First-principles data

The (001) surface of TiMoSi (Pnma) (4.0 Å film) was studied in PBEsol+DMFT, where its γ equals 7.233 mJ/(mol K²).

Al2 Co5 Ti3 (P4/mmm) ((001) biaxial strain, ε = -1.2%) was studied in PBEsol+DMFT, where its γ equals 42.26 mJ/(mol K²).

Co3 Mo1 Nb4 (P4/mmm) was studied in PBEsol+DMFT, where its γ equals 31.520 mJ/(mol K²).

Within PBEsol+DMFT, Co1 Fe1 Si1 Ti1 (F-43m) ((001) biaxial strain, ε = -0.75%) is found to have a γ of 21.804 mJ/(mol K²).

Pt2 S8 Sn1 V1 (P3m1) was studied in PBEsol+DMFT, where its γ equals 45.85 mJ/(mol K²).

Within PBEsol+DMFT, Mo1 S6 Sn2 (P-31m) is found to have a γ of 6.903 mJ/(mol K²).

Within PBEsol+DMFT, Al6 Co1 (P-1) is found to have a γ of 7.448 mJ/(mol K²).

Pt2 S3 Se3 Ti1 (P3m1) was studied in PBEsol+DMFT, where its γ equals 1.710 mJ/(mol K²).